Simulation summary

We ran DFT-r2SCAN on cesium hexafluoroosmate(IV) (Cs2OsF6) in P-3m1, no. 164 (remark: the magnetic order is undecided) and found that its largest local moment is 1.00 μB, its saturation magnetization is 0.00 T and its lowest energy among non-FM spin configurations, referenced to FM is 0.0 meV per magnetic atom.
We ran r²SCAN+U on Cs2VMoF6 in P-3m1, no. 164 (remark: the magnetic order is undecided) and found that its largest local moment is 2.24 μB, its saturation magnetization is 0.30 T and its lowest energy among non-FM spin configurations, referenced to FM is 0.0 meV per magnetic atom.